[HISS] Au2Ag4Y4CaSr in Imm2, No. 44: volume of the unit cell (24 atoms) = 603.2 Å³
[r²SCAN] Hf2TiO6 in Pbcn: unit-cell volume (Z = 4) = 411.8 Å³, volume per atom = 11.44 Å³